Computed values

Crystal; Space group; Functional; Result
MgTiZnGa; Pmmm; rVV10; "density of states N(E) averaged over approximately E_F ± 0.2 eV 0.488 states/eV per atom; avg. Fermi velocity v_F 4.162 10⁵ m/s"
Hf₂GaSb₃; P4̄m2; DFT (PBEsol); density of states N(E) averaged over approximately E_F ± 0.2 eV 0.372 states/eV per atom